{"compound": "CeTbSe2S", "space_group": "Cmcm", "method": "r²SCAN+rVV10", "Ce site magnetic moment without the 4f moments on Tb [μ_B]": 0.98}